DFT results

| Compound | Space group | Functional | Result |
|---|---|---|---|
| TlAgPbF6 | P42nm | r²SCAN | mh (∥ ab) 4.5 m₀; hole eff. mass (c direction) 41 m₀ |
| CaFeF6 | P-1 | r2SCAN+U | hole eff. mass (5° from [11−1]) 2.5 m₀; hole eff. mass (8° from [1−1−1]) 5.3 m₀; hole eff. mass (16° from [1−11]) 34 m₀ |
| zirconium molybdenum phosphate | Pbcn | r²SCAN | hole mass along the a-axis 9.3 m₀; b-axis hole mass mh,b 9.7 m₀; hole eff. mass (c direction) 24 m₀ |
| Ba2GdPaO6 | C2/m | r²SCAN | m* of holes at 7° from the normal to (100) 0.92 m₀; valence-band hole effective mass at an angle of 7° to c 1.5 m₀; b-axis hole mass mh,b 1.6 m₀ |
| BaP | P-62m | r2SCAN+rVV10 | mh (∥ ab) 2.4 m₀; hole eff. mass (c direction) 1.3 m₀ |
| Na4ZnO3 | Cc | r²SCAN | b-axis hole mass mh,b 5.7 m₀; m* of holes at 17° from the normal to (100) 6.2 m₀ |
| BiAs3S6 | P2_1/m | r2SCAN+rVV10 | b-axis hole mass mh,b 0.59 m₀; hole eff. mass (10° from [10−1]) 0.91 m₀; hole eff. mass (9° from [101]) 4.0 m₀ |
| MgHg(SeO4)2 | C2/m | r²SCAN | hole eff. mass (c direction) 2.5 m₀; b-axis hole mass mh,b 2.6 m₀; mh* (⊥ bc plane) 6.0 m₀ |
| Cs3Cd2SnF9 | P-3m1 | r²SCAN | mh (∥ ab) 1.4 m₀; hole eff. mass (c direction) 2.4 m₀ |
| Mg11Mn2O13 | Immm | r2SCAN+U | b-axis hole mass mh,b 1.1 m₀; hole mass along the a-axis 4.9 m₀ |
| CsInSnBr6 | P312 | r2SCAN+rVV10 | mh (∥ ab) 21 m₀; hole eff. mass (c direction) 24 m₀ |
| Zn4MnS5 | Cm | r²SCAN | valence-band hole effective mass at an angle of 19° to c 2.1 m₀; m* of holes at 19° from the normal to (100) 2.4 m₀; b-axis hole mass mh,b 7.1 m₀ |
| C5H3ClCuNS | P2_1/c | r2SCAN+rVV10 | hole eff. mass (c direction) 2.7 m₀; b-axis hole mass mh,b 8.5 m₀ |
| Ba2BiV3O11 | P2_1/c | r²SCAN | b-axis hole mass mh,b 5.7 m₀; hole mass along the a-axis 8.7 m₀ |
| CdP2O6 | C2/c | r²SCAN | hole eff. mass (c direction) 2.2 m₀; b-axis hole mass mh,b 2.5 m₀; mh* (⊥ bc plane) 16 m₀ |
| LuAlCO | P6_3mc | r²SCAN | mh (∥ ab) 0.65 m₀; hole eff. mass (c direction) 3.4 m₀ |